First-principles data

r2SCAN+rVV10 predicts that NH4AsO2 in P21/c, monoclinic has a bulk/shear modulus ratio of 1.63, a longitudinal sound velocity of 4.07 km/s, a shear wave velocity of 2.37 km/s, a v_m of 2.63 km/s, a Θ_D of 373 K and a κ_ph,min of 1.1 W/(m·K).
r2SCAN+rVV10 predicts that Au3HfTe4 in P-43m, cubic has an intensity reflection coefficient at 450 nm of 37 %, an intensity reflection coefficient at 550 nm of 37 %, an intensity reflection coefficient at 633 nm of 31 % and an intensity reflection coefficient at 650 nm of 29 %.
HSE06+SOC gives electron transport in MgHg2Cd2Se5 in I-4m2, tetragonal a thermopower at 900 K for a doping level of 1e+18 cm⁻³ of -348 μV K⁻¹, a thermopower at 900 K for a doping level of 1e+19 cm⁻³ of -171 μV K⁻¹ and a thermopower at 900 K for a doping level of 1e+20 cm⁻³ of -56 μV K⁻¹.
r²SCAN predicts that NaAgSiF6 in C2/m, monoclinic has a formation enthalpy of -2.91 eV/atom.